First-principles data

1. Ta₃Sb₄ (I4̄3d, #220): r2SCAN+rVV10 conventional cell volume 599.5 Å³, number of atoms in the cell 28, volume per atom 21.41 Å³
2. CuFeOF₃ (C2/m, #12): r2SCAN+U volume of the conventional unit cell (24 atoms) 268.6 Å³, volume per atom 11.19 Å³